DFT results

Crystal, Space group, Method, Unit cell volume (hexagonal axes) [Å³], Number of formula units Z
BaPdAgZn, "R3m, no. 160", DFT (PBEsol), 286.5, 3